First-principles data

At the r²SCAN+rVV10 level, ZrNiAl [P63/mmc, No. 194] shows a unit cell volume of 93.93 Å³ and a number of formula units Z of 2.
According to PBEsol, hexagonal lanthanum oxide [P-3m1, No. 164] has a unit cell volume (Z = 1) of 79.70 Å³ and a volume per atom of 15.94 Å³.
According to PBEsol, ZrTiMoO6 [P1, No. 1] has a cell volume (Z = 1) of 94.18 Å³.
According to r²SCAN+U, Fe10O11 [P-1, No. 2] has a volume of the conventional unit cell (Z = 2) of 438.5 Å³.
At the PET-OMat-S (machine-learned potential) level, Pd2PtAu2Ag [Amm2, No. 38] shows a cell volume V of 198.9 Å³, a number of formula units Z of 2 and a volume per atom of 16.57 Å³.
At the r2SCAN level, NbRu2Pt [P4/mmm, No. 123] shows a volume of the conventional unit cell of 59.06 Å³, a number of formula units Z of 1 and a volume per atom of 14.76 Å³.
At the r2SCAN level, SrCo2N2 [Ibam] shows a conventional cell volume of 300.0 Å³ and a number of atoms in the cell of 20.
According to r2SCAN, Ti5Be3 [P4/mmm, No. 123] has a unit cell volume of 111.3 Å³, a number of formula units Z of 1 and a volume per atom of 13.91 Å³.